Calculated properties

[r²SCAN+rVV10] MgN2I2 [C2/m, monoclinic]: electron effective mass parallel to the layers = 0.47 m0, me* (DOS) = 1.2 m0, 300 K effective density of conduction-band states NC = 3.5e+19 per cm³, energy of the next conduction band above the lowest one = 0.21 eV, mh = 2.0 m0, in-plane hole effective mass = 1.3 m0
[r²SCAN+rVV10] InGaSeS2 [Cmc21, orthorhombic]: electron effective mass parallel to the layers = 0.22 m0, me* (DOS) = 0.21 m0, 300 K effective density of conduction-band states NC = 2.4e+18 per cm³, energy of the next conduction band above the lowest one = 0.60 eV, mh = 1.0 m0, in-plane hole effective mass = 1.4 m0
[r²SCAN+rVV10] SnS [Cmc21]: electron effective mass parallel to the layers = 0.75 m0, me* (DOS) = 0.40 m0, 300 K effective density of conduction-band states NC = 6.4e+18 per cm³, energy of the next conduction band above the lowest one = 1.85 eV, mh = 0.33 m0, in-plane hole effective mass = 0.26 m0; vs measured: SnS (orthorhombic, Pnma): hole mass 0.95 m_e (density-of-states)
[r²SCAN+rVV10] AuInS2 [Pccm]: electron effective mass parallel to the layers = 0.25 m0, me* (DOS) = 0.39 m0, 300 K effective density of conduction-band states NC = 6.1e+18 per cm³, energy of the next conduction band above the lowest one = 0.23 eV, mh = 0.53 m0, in-plane hole effective mass = 0.53 m0
[r²SCAN+U+rVV10] CaCo2Cl6 [C2/m, monoclinic]: electron effective mass parallel to the layers = 12 m0, me* (DOS) = 17 m0, 300 K effective density of conduction-band states NC = 1.7e+21 per cm³, spacing of the two lowest conduction bands in the spin channel of the CBM = 0.00 eV, mh = 6.9 m0, in-plane hole effective mass = 5.6 m0
[r²SCAN+rVV10] alpha-hafnium nitride iodide: electron effective mass parallel to the layers = 0.30 m0, me* (DOS) = 1.2 m0, 300 K effective density of conduction-band states NC = 3.4e+19 per cm³, energy of the next conduction band above the lowest one = 1.53 eV, mh = 0.42 m0, in-plane hole effective mass = 0.31 m0
[r²SCAN+rVV10] molybdenum difluoride dioxide [Cmcm, orthorhombic]: electron effective mass parallel to the layers = 0.67 m0, me* (DOS) = 5.1 m0, 300 K effective density of conduction-band states NC = 2.9e+20 per cm³, energy of the next conduction band above the lowest one = 0.00 eV, mh = 1.8 m0, in-plane hole effective mass = 1.2 m0
[r²SCAN+rVV10] Y2S2BrCl [Pmm2]: electron effective mass parallel to the layers = 0.95 m0, me* (DOS) = 1.3 m0, 300 K effective density of conduction-band states NC = 3.8e+19 per cm³, energy of the next conduction band above the lowest one = 0.05 eV, mh = 0.62 m0, in-plane hole effective mass = 0.41 m0
[r²SCAN+rVV10] lithium hydrogen sulfate [P21/c, monoclinic]: electron effective mass parallel to the layers = 0.60 m0, me* (DOS) = 0.60 m0, 300 K effective density of conduction-band states NC = 1.2e+19 per cm³, energy of the next conduction band above the lowest one = 1.28 eV, mh = 10 m0, in-plane hole effective mass = 17 m0
[r²SCAN+rVV10] BiScIn2S6 [P21/m, monoclinic]: electron effective mass parallel to the layers = 0.91 m0, me* (DOS) = 1.9 m0, 300 K effective density of conduction-band states NC = 6.5e+19 per cm³, energy of the next conduction band above the lowest one = 0.10 eV, mh = 0.98 m0, in-plane hole effective mass = 1.2 m0
[r²SCAN+U+rVV10] HgMnBr5 [P-1, triclinic]: electron effective mass parallel to the layers = 2.8 m0, me* (DOS) = 2.3 m0, 300 K effective density of conduction-band states NC = 8.6e+19 per cm³, spacing of the two lowest conduction bands in the spin channel of the CBM = 0.05 eV, spin splitting between the conduction band edges = 1.70 eV, mh = 1.8 m0
[r²SCAN+rVV10] InPaSe3 [Cmcm, orthorhombic]: electron effective mass parallel to the layers = 12 m0, me* (DOS) = 20 m0, 300 K effective density of conduction-band states NC = 2.2e+21 per cm³, energy of the next conduction band above the lowest one = 0.00 eV, mh = 1.4 m0, in-plane hole effective mass = 1.3 m0
[r²SCAN+rVV10] NaLiPbSe2 [C2/m, monoclinic]: electron effective mass parallel to the layers = 0.22 m0, me* (DOS) = 0.31 m0, 300 K effective density of conduction-band states NC = 4.3e+18 per cm³, energy of the next conduction band above the lowest one = 0.47 eV, mh = 1.3 m0, in-plane hole effective mass = 1.3 m0
[r²SCAN+rVV10] AgHg3Cl8 [P-1, triclinic]: electron effective mass parallel to the layers = 20 m0, me* (DOS) = 12 m0, 300 K effective density of conduction-band states NC = 9.9e+20 per cm³, spacing of the two lowest conduction bands in the spin channel of the CBM = 1.62 eV, mh = 7.5 m0, in-plane hole effective mass = 7.1 m0
[r²SCAN+rVV10] SmSBr [Pmmn, orthorhombic]: electron effective mass parallel to the layers = 0.84 m0, me* (DOS) = 1.1 m0, 300 K effective density of conduction-band states NC = 2.7e+19 per cm³, energy of the next conduction band above the lowest one = 0.19 eV, mh = 0.53 m0, in-plane hole effective mass = 0.35 m0
[r²SCAN+rVV10] AgScCl4 [C2/m, monoclinic]: electron effective mass parallel to the layers = 1.3 m0, me* (DOS) = 6.4 m0, 300 K effective density of conduction-band states NC = 4.1e+20 per cm³, energy of the next conduction band above the lowest one = 0.70 eV, mh = 1.9 m0, in-plane hole effective mass = 1.5 m0